DFT results

[DFT-r2SCAN] Pd4Cu3In (I4/mmm): energy of formation = -0.30 eV/atom